According to r2SCAN+rVV10 and r2SCAN, As1 S2 (No. 4) (remark: signs depend on the cell's orientation) has a piezoelectric strain coefficient (d14) of 0.8 pC/N, a piezoelectric strain coefficient (d16) of -0.1 pC/N, a piezoelectric strain coefficient (d21) of 1.6 pC/N, a piezoelectric strain coefficient (d22) of -2.2 pC/N, a piezoelectric strain coefficient (d23) of -1.1 pC/N and a piezoelectric strain coefficient (d25) of 0.4 pC/N.
According to r2SCAN+U, Mg1 Ni1 O6 Te2 (No. 15) has a mean spins with what they induce (Ni) of 2 μB.
At the r2SCAN meta-GGA level, As1 Ba1 Ga1 Rh2 (No. 107) (+0.5% biaxial strain parallel to (100)) shows a lattice constant c of 12.16 Å, a density of 7.537 g/cm³, a mean distance to the nearest neighbour of 2.630 Å, a shortest distance from Rh to its first shell of neighbours of 2.419 Å, a longest distance from Rh to its first shell of neighbours of 2.460 Å and a strain normal to the (100) plane of -0.362 %.
At the r2SCAN+rVV10 with HSE06 band edges level, sulfur on the oxygen site in α-vanadia (Wyckoff site 4e at 0.25, 0.1, 0.49, growth conditions giving the lowest defect formation energy) (remark: further charges may be stable) shows a formation energy with Fermi level at valence band top (charge +4) of -3.88 eV, a formation energy with Fermi level at valence band top (charge +3) of -2.12 eV, a formation energy with Fermi level at valence band top (charge +1) of 2.58 eV and a formation energy with Fermi level at valence band top (charge 0) of 4.30 eV.